Calculated properties

RuCdO₄ in #13
functional: DFT-r2SCAN
unit-cell volume: 147.6 Å³
number of atoms in the cell: 12

In₆N₃S₂O in #12
functional: HSE12s+SOC
unit-cell volume: 379.6 Å³
number of atoms in the cell: 24

SnRh₂As in #31
functional: r2SCAN+rVV10
unit-cell volume (Z = 2): 133.8 Å³

MnK₂Br₆ in #225
functional: r2SCAN+U
unit-cell volume: 1099 Å³
number of atoms in the cell: 36

PbRb₆Cl₈ in #148
functional: r2SCAN+rVV10
unit-cell volume (hexagonal axes, 45 atoms): 1500 Å³
volume per atom: 33.33 Å³

InCdPSe in #160
functional: DFT-r2SCAN
unit-cell volume (hexagonal axes, Z = 3): 326.1 Å³
volume per atom: 27.17 Å³

Pb₂TiLiO₆ in #87
functional: MACE-MPA-0 (machine-learned potential)
unit-cell volume (20 atoms): 248.3 Å³

ZnCdSe₂ in #160
functional: SevenNet-l3i5 (machine-learned potential)
unit-cell volume (hexagonal axes): 320.8 Å³
number of formula units Z: 3
volume per atom: 26.73 Å³

RuCoPtAg in Pmmm
functional: DFT-PBEsol
unit-cell volume (Z = 1): 56.17 Å³

Al₂GaSc₂N₅ in #22
functional: PET-MAD-S 1.6 (machine-learned potential)
unit-cell volume: 484.8 Å³
number of atoms in the cell: 40
volume per atom: 12.12 Å³

Ba₄As₂Te in #122
functional: DFT-r2SCAN
unit-cell volume: 1049 Å³
number of atoms in the cell: 28

MnInCd in Pmmm
functional: DFT-PBEsol
unit-cell volume: 124.6 Å³
number of atoms in the cell: 6

Cd₃Br₅Cl in #8
functional: DFT (LDA)
unit-cell volume (Z = 2): 458.3 Å³

B₄NP₂As in #25
functional: DFT-r2SCAN
unit-cell volume: 85.10 Å³
number of atoms in the cell: 8
volume per atom: 10.64 Å³

VTaHfC₂ in #5
functional: DFT-r2SCAN
unit-cell volume (Z = 2): 130.1 Å³

InPt₂Sc₂ in #127
functional: DFT-r2SCAN
unit-cell volume: 190.4 Å³
number of atoms in the cell: 10
volume per atom: 19.04 Å³

BeNa₂GeCl₆ in #146
functional: DFT-PBEsol
unit-cell volume (hexagonal axes, Z = 3): 741.2 Å³

wurtzite MgS in #186
functional: DFT-r2SCAN
unit-cell volume: 90.77 Å³
number of atoms in the cell: 4

TiW₃CN₃ in #99
functional: DFT-PBEsol
unit-cell volume: 79.62 Å³
number of formula units Z: 1

AsAl₂CNO in #166
functional: MACE-MPA-0+D3(BJ) (machine-learned potential)
unit-cell volume (hexagonal axes, 36 atoms): 410.8 Å³
volume per atom: 11.41 Å³

InEu₃O in #221
functional: SevenNet-0 (machine-learned potential)
unit-cell volume (5 atoms): 129.1 Å³
volume per atom: 25.81 Å³

AlGa₂N₃ in #71
functional: DFT (LDA)
unit-cell volume: 106.7 Å³
number of formula units Z: 2

Li₆O₄ in #12
functional: DFT-r2SCAN
unit-cell volume (Z = 2): 166.4 Å³

delta-TaN in #225
functional: DFT-PBE
unit-cell volume (Z = 4): 86.46 Å³